First-principles data

La2Zn3Ge6 in Cmcm by r2SCAN (remark: metallic, and in good metals electrons carry most of the heat) → ratio of bulk modulus to shear modulus 1.52, longitudinal sound velocity v_L 4.66 km s⁻¹, S-wave velocity V_S 2.76 km s⁻¹, average acoustic velocity 3.05 km s⁻¹, Θ_D 333 K, minimum lattice thermal conductivity κ_min 0.76 W m⁻¹ K⁻¹
Ca5Ga2Al in I4/mcm by r2SCAN (remark: metallic, and in good metals electrons carry most of the heat) → ratio of bulk modulus to shear modulus 1.63, longitudinal sound velocity v_L 4.82 km s⁻¹, S-wave velocity V_S 2.80 km s⁻¹, average acoustic velocity 3.11 km s⁻¹, Θ_D 298 K, minimum lattice thermal conductivity κ_min 0.60 W m⁻¹ K⁻¹
SrCa2Pt9 in R-3m by r2SCAN (remark: metallic, and in good metals electrons carry most of the heat) → ratio of bulk modulus to shear modulus 2.43, longitudinal sound velocity v_L 4.18 km s⁻¹, S-wave velocity V_S 2.15 km s⁻¹, average acoustic velocity 2.41 km s⁻¹, Θ_D 271 K, minimum lattice thermal conductivity κ_min 0.67 W m⁻¹ K⁻¹
Ti4IrPd in P4/mmm by r2SCAN (remark: metallic, and in good metals electrons carry most of the heat) → ratio of bulk modulus to shear modulus 2.21, longitudinal sound velocity v_L 5.59 km s⁻¹, S-wave velocity V_S 2.97 km s⁻¹, average acoustic velocity 3.32 km s⁻¹, Θ_D 395 K, minimum lattice thermal conductivity κ_min 1.0 W m⁻¹ K⁻¹
MgTa2Ir3 in P4/mmm by r2SCAN (remark: metallic, and in good metals electrons carry most of the heat) → ratio of bulk modulus to shear modulus 2.24, longitudinal sound velocity v_L 4.40 km s⁻¹, S-wave velocity V_S 2.33 km s⁻¹, average acoustic velocity 2.60 km s⁻¹, Θ_D 309 K, minimum lattice thermal conductivity κ_min 0.80 W m⁻¹ K⁻¹
KSbSeS in P-1 by r2SCAN+rVV10 → ratio of bulk modulus to shear modulus 2.28, longitudinal sound velocity v_L 2.92 km s⁻¹, S-wave velocity V_S 1.54 km s⁻¹, average acoustic velocity 1.72 km s⁻¹, Θ_D 164 K, minimum lattice thermal conductivity κ_min 0.34 W m⁻¹ K⁻¹
SrCo3P2 in C2/m by r2SCAN (remark: metallic, and in good metals electrons carry most of the heat) → ratio of bulk modulus to shear modulus 1.43, longitudinal sound velocity v_L 5.40 km s⁻¹, S-wave velocity V_S 3.25 km s⁻¹, average acoustic velocity 3.59 km s⁻¹, Θ_D 433 K, minimum lattice thermal conductivity κ_min 1.1 W m⁻¹ K⁻¹
CaPt2Zn in R-3m by r2SCAN (remark: metallic, and in good metals electrons carry most of the heat) → ratio of bulk modulus to shear modulus 2.29, longitudinal sound velocity v_L 4.28 km s⁻¹, S-wave velocity V_S 2.25 km s⁻¹, average acoustic velocity 2.51 km s⁻¹, Θ_D 286 K, minimum lattice thermal conductivity κ_min 0.71 W m⁻¹ K⁻¹